We ran r²SCAN on Ba16O37Re6 (C2/m) and found that its energy above hull is 0.0 meV/atom, its cohesive energy is 5.74 eV/atom, its density is 6.81 g/cm³ and its formation energy with spin-orbit coupling is -2.629 eV/atom.
We ran r²SCAN+rVV10 on Cl4Fr2Sn (I4/mmm) and found that its energy above hull is 21 meV/atom, its density is 4.42 g/cm³ and its formation energy with spin-orbit coupling is -1.832 eV/atom.
When Mn2P2S7 (C2) is calculated with r²SCAN, the energy above hull is 54 meV/atom, the cohesive energy is 3.64 eV/atom and the density is 2.63 g/cm³.
We ran r²SCAN+U on GdCoO3 (Pnma) and found that its energy above hull is 0.0 meV/atom and its density is 8.29 g/cm³. When it is measured, the density is 8.397 g/cm³ (perovskite, from unit-cell volume).
We ran r²SCAN+U on O4SiV2 (Fd-3m) and found that its energy above hull is 0.0 meV/atom and its density is 4.61 g/cm³.
We ran r²SCAN on O2Si (I4/mcm) and found that its energy above hull is 23 meV/atom, its cohesive energy is 6.45 eV/atom and its density is 1.82 g/cm³. As measured, O2Si (amorphous, fused quartz glass) has a density of 2.2 g/cm³ (293 K). As measured, O2Si (phase not stated) has a cohesive energy of 6.43 eV per atom (heats of formation).
When Rb2MnSc2Se6 (C2/m) is calculated with r²SCAN+rVV10, the energy above hull is 39 meV/atom, the cohesive energy is 4.21 eV/atom and the density is 4.31 g/cm³.
When F6MgV (C2) is calculated with r²SCAN+U, the energy above hull is 19 meV/atom and the density is 3.42 g/cm³.
We ran r²SCAN on BaF8PbZn2 (I-4) and found that its energy above hull is 46 meV/atom, its cohesive energy is 4.19 eV/atom, its density is 5.51 g/cm³ and its formation energy with spin-orbit coupling is -2.921 eV/atom.
When BClF4O2 (Cc) is calculated with r²SCAN+rVV10, the energy above hull is 0.0 meV/atom, the cohesive energy is 3.82 eV/atom and the density is 2.57 g/cm³.
We ran r²SCAN+rVV10 on Cs2Sc2ZrSe6 (C2/m) and found that its energy above hull is 0.0 meV/atom, its cohesive energy is 4.75 eV/atom and its density is 4.56 g/cm³.
When Cs2F7Re (C2/c) is calculated with r²SCAN, the energy above hull is 10 meV/atom, the cohesive energy is 4.26 eV/atom, the density is 5.25 g/cm³ and the formation energy with spin-orbit coupling is -2.750 eV/atom.
When AsGeTe3 (P-31m) is calculated with r²SCAN+rVV10, the energy above hull is 15 meV/atom, the cohesive energy is 2.94 eV/atom, the density is 5.78 g/cm³ and the formation energy with spin-orbit coupling is -0.014 eV/atom.
We ran r²SCAN+rVV10 on Rb6Si2OS6 (P21/c) and found that its energy above hull is 0.0 meV/atom, its cohesive energy is 3.96 eV/atom and its density is 3.03 g/cm³.
When C17H17BrO3 (P-1) is calculated with r²SCAN+rVV10, the energy above hull is 198 meV/atom, the cohesive energy is 4.93 eV/atom and the density is 1.65 g/cm³.
When beta-B4CuO7 is calculated with r²SCAN, the energy above hull is 25 meV/atom, the cohesive energy is 6.30 eV/atom and the density is 4.07 g/cm³.
We ran r²SCAN+U on O4TaV (I41md) and found that its energy above hull is 0.0 meV/atom, its density is 7.38 g/cm³ and its formation energy with spin-orbit coupling is -2.956 eV/atom.
We ran r²SCAN+rVV10 on Br8Ca2NpRb (P2/m) and found that its energy above hull is 81 meV/atom, its cohesive energy is 3.91 eV/atom, its density is 4.07 g/cm³ and its formation energy with spin-orbit coupling is -2.048 eV/atom.
We ran r²SCAN on Ca2Cs3H7 (I4/mmm) and found that its energy above hull is 2 meV/atom, its cohesive energy is 2.35 eV/atom and its density is 3.09 g/cm³.
When As4Ba3Cd2Li2 (P-3m1) is calculated with r²SCAN+rVV10, the energy above hull is 28 meV/atom, the cohesive energy is 3.27 eV/atom and the density is 5.31 g/cm³.
We ran r²SCAN+U on BaCrF4 (I4/mcm) and found that its energy above hull is 50 meV/atom and its density is 4.34 g/cm³.
We ran r²SCAN on Bi2HgO6Pd (R3) and found that its energy above hull is 83 meV/atom, its cohesive energy is 3.43 eV/atom, its density is 9.62 g/cm³ and its formation energy with spin-orbit coupling is -0.721 eV/atom.
When Cl4F2RuTl2 (C2/m) is calculated with r²SCAN+rVV10, the energy above hull is 7 meV/atom, the cohesive energy is 3.45 eV/atom, the density is 5.70 g/cm³ and the formation energy with spin-orbit coupling is -1.358 eV/atom.
We ran r²SCAN+U+rVV10 on Br3FeLi (Ama2) and found that its energy above hull is 49 meV/atom and its density is 4.16 g/cm³.